Simulation summary

Compound; Symmetry; Functional; Result
L12 LaPb3; -; r2SCAN; "elastic constant C11 65.3 GPa; elastic constant C12 45.7 GPa; elastic constant C44 26.5 GPa"
Pd7CuP2; I4/mmm; r2SCAN; bulk elastic modulus 173 GPa